GdGa18B5N24 (space group P1) / r2SCAN / conventional cell volume (Z = 1) 515.5 Å³
Nb2CSe2 (space group P-3m1) / r2SCAN+rVV10 / conventional cell volume 86.85 Å³ / number of formula units Z 1 / volume per atom 17.37 Å³
Ba2MnCrO6 (space group P4/mmm) / MACE-MPA-0 (machine-learned potential) / conventional cell volume (Z = 1) 130.6 Å³
NaNbS3 (space group R3c) / MACE-MPA-0+D3(BJ) (machine-learned potential) / conventional cell volume (hexagonal axes, Z = 6) 639.4 Å³ / volume per atom 21.31 Å³
indium monoxide (InO) (space group I4/mmm) / PET-OMAD-S (machine-learned potential) / conventional cell volume (Z = 4) 145.9 Å³
KCu4AsS4 (space group P21) / BLYP (remark: it relaxed far from the starting structure) / conventional cell volume 460.4 Å³ / number of atoms in the cell 20 / volume per atom 23.02 Å³
KAlSe2 (space group I4/mcm) / PBEsol / conventional cell volume (16 atoms) 406.5 Å³ / volume per atom 25.41 Å³
Hf2TiO5 (space group C2/m) / r2SCAN+U / conventional cell volume 421.8 Å³ / number of atoms in the cell 32
PdPt3Si4 (space group Pm) / PBEsol / conventional cell volume 118.4 Å³ / number of formula units Z 1
Be4SiO3N2 (space group I-4m2) / HSE06 / conventional cell volume 148.2 Å³ / number of formula units Z 2
Fe2P-type Pt2Ge / r2SCAN / conventional cell volume 139.4 Å³ / number of atoms in the cell 9
PdTe2 (space group Pa-3) / LDA / conventional cell volume (Z = 4) 276.2 Å³
ScCuSe2 (space group P3m1) / HSE06 / conventional cell volume (4 atoms) 84.96 Å³
Ge3C (space group P-6m2) / GFN1-xTB (tight binding) / conventional cell volume (Z = 2) 150.9 Å³
TiS (space group P63/mmc) / LDA / conventional cell volume (Z = 2) 55.92 Å³
platinum digermanide (PtGe2) (space group Fm-3m) / r2SCAN / conventional cell volume 219.0 Å³ / number of formula units Z 4 / volume per atom 18.25 Å³